First-principles data

MACE-MPA-0 (machine-learned potential) run on cubic Na6TeSeH2 (Fm-3m, no. 225) finished: volume of the unit cell = 808.9 Å³, number of atoms in the cell = 40
r²SCAN+U+rVV10 run on monoclinic Ti2O3(NO3)2 (C2/m, no. 12) finished: unit cell volume (26 atoms) = 354.6 Å³